Computed values

With RPBE, we obtain for vacancy-ordered double perovskite Rb2PtCl6 (space group Fm-3m) a unit cell volume of 1106 Å³ and a number of formula units Z of 4.
With rigid-ion Morse (force field), we obtain for tetragonal SrSnO3 (space group I4/mcm) a unit-cell volume (20 atoms) of 267.6 Å³ and a volume per atom of 13.38 Å³.
With r²SCAN, we obtain for AgInP2O7 (space group P2_1/c) a cell volume V (44 atoms) of 569.8 Å³ and a volume per atom of 12.95 Å³.
With r²SCAN, we obtain for Rb2SnW3O12 (space group C2) a volume of the unit cell (36 atoms) of 560.2 Å³ and a volume per atom of 15.56 Å³.
Calculations on Ga3AlSb2As2 (space group Pm) with r²SCAN yield a cell volume V of 206.1 Å³ and a number of formula units Z of 1.
Calculations on Co3TiTa2Te6 (space group P31m) with r2SCAN+rVV10 yield a unit cell volume of 284.8 Å³ and a number of formula units Z of 1.
Calculations on Y6Bi2O6Te (space group I4/mmm) with r²SCAN yield a unit cell volume of 596.1 Å³ and a number of formula units Z of 2.
With r²SCAN, we obtain for rock-salt GaP (space group Fm-3m) a unit-cell volume (8 atoms) of 135.1 Å³.
Calculations on CeRuSbO (space group P4/nmm) with HSE yield a cell volume (8 atoms) of 156.3 Å³.
With HISS, we obtain for SrMnZnSb (space group P4/nmm) (remark: not the ground state; doubtful: it relaxed to a cell whose proportions differ from the given one's by over 8%) a volume of the unit cell (8 atoms) of 225.7 Å³.
Calculations on TiAl4 (space group R-3m) with HSE yield a volume of the unit cell (hexagonal axes, 15 atoms) of 247.9 Å³.
Calculations on Hf (space group P4_132) with r²SCAN yield a unit cell volume of 450.0 Å³, a number of atoms in the cell of 20 and a volume per atom of 22.50 Å³.
With GGA-PBEsol, we obtain for Co2GaGe (space group Fm-3m) a conventional cell volume (Z = 4) of 188.5 Å³.
Calculations on Rb4PI (space group R-3m) with PET-OMat-S (machine-learned potential) yield a unit-cell volume (hexagonal axes) of 940.8 Å³ and a number of formula units Z of 3.
With GGA-PBEsol, we obtain for Co2InBi2 (space group P2_1/m) a unit-cell volume (10 atoms) of 195.6 Å³.
With r²SCAN, we obtain for KHgS (space group C2/m) a volume of the conventional unit cell of 339.7 Å³ and a number of atoms in the cell of 12.
With PET-OMat-S (machine-learned potential), we obtain for PbSn4MgSe6 (space group P2/m) a volume of the unit cell of 326.3 Å³ and a number of formula units Z of 1.
Calculations on L12 Mn3Ge (space group Pm-3m) with LAK (remark: doubtful) yield a conventional cell volume (4 atoms) of 63.91 Å³.
With r2SCAN+rVV10, we obtain for Y5AuTe4 (space group I4/m) a unit cell volume (Z = 2) of 573.2 Å³.
Calculations on HgF (space group I4/mmm) with r2SCAN-L yield a unit cell volume of 151.6 Å³ and a number of atoms in the cell of 8.
Calculations on GaAl3N4 (space group Cm) with GGA-PBEsol yield a unit cell volume of 171.3 Å³ and a number of formula units Z of 2.
With GGA-PBEsol, we obtain for dolomite-type BaB2TiO6 a unit cell volume (hexagonal axes, 30 atoms) of 358.9 Å³ and a volume per atom of 11.96 Å³.
Calculations on α-KHF2 with LAK yield a cell volume V (Z = 4) of 204.4 Å³.
With r²SCAN, we obtain for Y6Bi17PtO36 (space group P1) a unit cell volume (Z = 1) of 1038 Å³.
With r²SCAN, we obtain for Ti2MoCu6 (space group P6/mmm) a unit cell volume (Z = 1) of 115.7 Å³.
Calculations on SrTiO3 (space group P4mm) with GGA-PBEsol yield a cell volume of 59.02 Å³ and a number of formula units Z of 1.
Calculations on Ba4Al4P4ON (space group Cmmm) with r²SCAN yield a unit-cell volume of 686.4 Å³, a number of atoms in the cell of 28 and a volume per atom of 24.51 Å³.
Calculations on α-Fe2O3 (space group R-3c) with r2SCAN+D3 yield a unit-cell volume (hexagonal axes, Z = 6) of 297.0 Å³.
With r2SCAN+rVV10, we obtain for HfIrAu (space group Cmcm) a unit cell volume (Z = 4) of 209.4 Å³ and a volume per atom of 17.45 Å³.
Calculations on LiBi4Nb3O14 (space group C2/c) with r²SCAN yield a volume of the unit cell (Z = 4) of 1202 Å³.
Calculations on TaVNi2Al2 (space group P-4m2) with HSEsol+SOC yield a cell volume (6 atoms) of 87.27 Å³ and a volume per atom of 14.55 Å³.
With HSE, we obtain for Ba4SbTe2Br (space group I4/mmm) a conventional cell volume (Z = 2) of 690.4 Å³.